Calculated properties

According to SOGGA, ScSbS [P4/nmm] has a B_0 of 69 GPa. According to r²SCAN, Ir3Ti2Mg2 [R-3m] has a B_0 of 139 GPa. At the r²SCAN level, GaCa5 [P4/mmm] shows a B_0 of 22 GPa. At the r2SCAN+U level, Ni2RbF6 [Fd-3m] shows a B_0 of 64 GPa. At the PET-MAD-S 1.6 (machine-learned potential) level, InScLa2N4 [P4/mmm] shows a B_0 of 141 GPa. At the r²SCAN level, Fe6Ge2Si [P-62m] shows a B_0 of 175 GPa. At the r²SCAN level, BeHgGe2P4 [I-4] shows a B_0 of 83 GPa. According to r²SCAN, Ga2Pd8Se [C2/m] has a B_0 of 149 GPa. At the r²SCAN level, Al16Gd8La8O47 [Pm] shows a B_0 of 191 GPa. According to GGA-PBEsol, NbTaZr2Ge2 [Immm] has a B_0 of 160 GPa. At the GGA-PBEsol level, ZrTi2Ru [P4mm] shows a B_0 of 144 GPa. According to r²SCAN, Ti4CN [P21/c] has a B_0 of 205 GPa. According to PET-OMat-S (machine-learned potential), In2YKBr6 [R3] has a B_0 of 12 GPa. At the PET-MAD-S 1.6 (machine-learned potential) level, InAg3Y4 [P4/mmm] shows a B_0 of 63 GPa. According to r2SCAN+U, VScF7 [Cmcm] has a B_0 of 93 GPa. At the r²SCAN level, NiGeSi2P4 [I-42m] shows a B_0 of 107 GPa. According to GGA-PBEsol, Ag2SrBaP2 [P-3m1] has a B_0 of 61 GPa. According to r²SCAN, Ti9C2O4 [P-3c1] has a B_0 of 213 GPa. At the r2SCAN+rVV10 level, ScTlSe2 [R-3m] shows a B_0 of 51 GPa. According to GGA-PBEsol, Ga3In2As5 [Imm2] has a B_0 of 62 GPa. At the r²SCAN level, Pt4PmNa [F-43m] shows a B_0 of 158 GPa. According to r²SCAN, YGaSi [Imma] has a B_0 of 89 GPa. According to HSE, PtZrY [P4/nmm] has a B_0 of 100 GPa. At the r²SCAN level, Sc6Cu7Zn16 [Fm-3m] shows a B_0 of 108 GPa.